Simulation summary

r2SCAN meta-GGA gives Ca$_2$ScIr$_4$Ge$_3$ (P$\bar{4}$m2) a mean imaginary part of the interband dielectric function from 800 to 2500 nm of 27.
r2SCAN meta-GGA gives Ir$_2$TiSi (Cmcm) a DOS(E$_F$) of 0.33 per eV per atom.
r2SCAN meta-GGA gives Ho2Au2In (P4/mbm) a DOS(E$_F$) of 0.58 per eV per atom.
r2SCAN meta-GGA predicts that Sr$_2$Ru$_2$Ge$_2$N (C2/m) has a V/N of 20.1 Å³/atom.
r2SCAN+rVV10 gives C$_6$H$_9$ClN$_2$O$_2$ (C2/c) a DOS effective mass m$_d$* of the conduction band of 4.6 m0, an effective density of states in the conduction band at 300 K of 2.5e+20 cm⁻³, a spacing of the two lowest CBs of 0.02 eV, a hole effective mass of 6.6 m0, a valence-band density-of-states effective mass of 10 m0 and an effective density of states at the valence band edge at 300 K of 8.2e+20 cm⁻³.
DFT (PBEsol) gives Na2AgTiF7 (Cm) a V/N of 13.2 Å³/atom.
r2SCAN+U gives SrNi$_3$Pd$_4$O$_{12}$ (Im$\bar{3}$) a CIELAB lightness of 67, a CIE 1976 a* coordinate of 5, a CIELAB b* of -5 and a CIELAB chroma of 7.
HSE06 hybrid DFT gives a random mixed crystal of BeSe$_{0.508}$Te$_{0.492}$ (F$\bar{4}$3m) a calculated energy band gap of 2.86 eV.
r2SCAN meta-GGA predicts that RbIO4 (I41/a) (at 300 K) has a phonon frequency below which 50% of the heat is carried for a grain size of 100 nm of 37 cm⁻¹ and a phonon frequency below which 90% of the heat is carried for a grain size of 100 nm of 96 cm⁻¹.
r2SCAN+rVV10 predicts that amorphous S-Ga (26 at.% Ga, balance S) (remark: a learned potential made the glass) has a specific mass of 2.80 g/cm3.
r2SCAN + SOC gives conduction-band electrons in Pb$_2$CdO$_2$Cl$_2$ (C2/m) a thermoelectric power at 300 K and a carrier density of 1e+18 cm⁻³ of -488 uV/K, a thermoelectric power at 300 K and a carrier density of 1e+19 cm⁻³ of -293 uV/K, a thermoelectric power at 300 K and a carrier density of 1e+20 cm⁻³ of -120 uV/K and a thermoelectric power at 300 K and a carrier density of 1e+21 cm⁻³ of -23 uV/K.
r2SCAN+U gives La2CoCrO6 (P21/c) (at 300 K) a lattice thermal conductivity of 5.4 W/m·K, an isotope-pure lattice thermal conductivity (LTC) of 5.4 W/m·K, a lattice thermal conductivity including grain-boundary scattering (100 nm grains) of 3.6 W/m·K, a thermal diffusivity of the lattice of 1.9 mm²/s, a constant-volume heat capacity of 2.85 MJ/(m³ K) and a heat-capacity-weighted relative anharmonic linewidth (% of phonon frequency) of 2.1.
HSE06 hybrid DFT gives ScNb$_2$B$_6$ (P6/mmm) a V/N of 9.2 Å³/atom.
r2SCAN meta-GGA gives Li$_2$ZrN$_2$ (P$\bar{3}$m1) (calculated at 600 K) a median MFP of heat-carrying phonons of 10 nm, a median group velocity of heat-carrying phonons of 4.6 km s⁻¹ and a median heat-carrier lifetime of 2.0 ps.
r2SCAN meta-GGA predicts that C15 CaAl$_2$ (Fd$\bar{3}$m) has a Drude plasma energy ħΩ_p of 6.03 eV, a √⟨v_F²⟩ of 8.44 ×10⁵ m/s and a λ × ρ$_0$ of 11.7 ×10⁻¹⁶ Ω m².
HSE06 hybrid DFT gives Y(CN$_2$)F (P2$_1$/m) a calculated energy band gap of 4.56 eV.
PET-OMat-S+D3(BJ) (machine-learned potential) gives a (11$\bar{2}$0) slab of SrSnO$_3$ (R$\bar{3}$c) (film thickness 11.5 Å) a specific surface energy of 1.35 J m⁻².
r2SCAN meta-GGA predicts that a (110) slab of Sc$_8$As$_4$Se$_3$ (C2/m) (terminated by 3 Sc (out of 4 Sc), with As$_2$Se$_2$ beneath) has an E$_{vac}$ − E$_F$ of 2.96 eV.
r2SCAN+rVV10 gives C$_6$H$_3$O$_3$NI$_2$ (P$\bar{1}$) an elastic shear modulus of 7.7 GPa, a Young's modulus E of 19.6 GPa, a Poisson ratio (ν) of 0.27, a volumetric mass density of 3.08 g/cm3, a bulk modulus B of 12.1 GPa and a universal anisotropy index A^U of 7.0.
BEEF-vdW gives ordered CdS$_{0.5}$Se$_{0.25}$Te$_{0.25}$ (R3m) a lowest optical phonon frequency at Γ (imaginary shown as negative) of 22.60 cm⁻¹.
r2SCAN+D3(BJ) gives HfSn$_4$S$_6$Se$_4$ (P3m1) (+1.5% biaxial strain parallel to (0001)) a lowest optical phonon frequency at Γ (imaginary shown as negative) of 13.18 cm⁻¹.
mBEEF gives a (100) slab of Hg$_2$ZnSTe$_2$ (I$\bar{4}$m2) (film thickness 6.5 Å) a calculated min. direct gap of 0.911 eV.
r2SCAN meta-GGA gives the (210) surface of NbAu8 (I4/mmm) a specific surface energy of 0.97 J m⁻².
r2SCAN+U gives Zn$_2$WO$_4$ (C2/c) (calculated at 300 K) a median speed of the phonons responsible for heat conduction along the hardest heat-flow direction of 1.7 km s⁻¹ and a median phonon lifetime (heat-carrying modes, minimum-κ direction) of 4.4 ps.
r2SCAN meta-GGA predicts that Sc$_4$ZrN$_5$ (I4/m) has an E$_{form}$ of -2.17 eV/atom.
r2SCAN+rVV10 predicts that TlBr$_3$ (R$\bar{3}$) has a main component V$_{zz}$ of the EFG tensor at Tl of 0.59 ×10²¹ V/m², a η$_Q$(Tl) of 0.00, a main component V$_{zz}$ of the EFG tensor at Br of -32.1 ×10²¹ V/m², a η$_Q$(Br) of 0.24, a Br quadrupolar coupling constant C$_Q$ (absolute value) of 240 MHz and a highest nuclear quadrupole resonance frequency of bromine of 121 MHz.
PBEsol + SOC gives B2 TaW an electron-phonon coupling parameter λ$_{ep}$ of 0.38, a share of the total EPC constant due to the three lowest-frequency phonon branches of 62 %, a T$_c$ of 0.19 K, a T$_c$^aniso of 0.26 K, a critical temperature T$_c$ estimated with McMillan's equation of 0.22 K and a T$_c$^AD of 0.23 K.
DFT (PBEsol) gives a (010) slab of Mg$_2$ZnO$_3$ (Ama2) (film thickness 4.0 Å) a specific surface energy of 0.90 J m⁻².
optPBE-vdW predicts that Sn$_8$GePb$_7$ (P$\bar{4}$) has a density of states N(E) averaged over approximately E$_F$ ± 0.4 eV of 0.215 states/eV per atom.
HSE06 hybrid DFT gives V$_{Sr}$ in Sr$_2$Sc$_2$(B$_2$O$_5$)(BO$_3$)$_2$ (P$\bar{1}$) (remark: further charges may be stable) a transition level ε(1−/0) measured from the VBM of 0.60 eV, a transition level ε(1−/0) measured down from the CBM of 5.87 eV, a transition level ε(2−/1−) measured from the VBM of 1.23 eV and a transition level ε(2−/1−) measured down from the CBM of 5.23 eV.
r2SCAN meta-GGA gives CaCu5-type LaCu5 (P6/mmm) a single-axis rms displacement u$_{rms}$ (La, 298 K) of 0.101 angstrom and a single-axis rms displacement u$_{rms}$ (Cu, 298 K) of 0.095 angstrom.
r2SCAN meta-GGA gives CaSn$_2$O$_5$ (P$\bar{1}$) an avg. Bader charge (Ca) of 1.61 e, an avg. Bader charge (Sn) of 2.55 e and an avg. Bader charge (O) of -1.34 e.